Calculated properties

ilmenite-type CdGeO3; derived from the RPA on formation and cohesion (on r2SCAN's orbitals); formation energy per oxygen atom in the random phase approximation -2.79 eV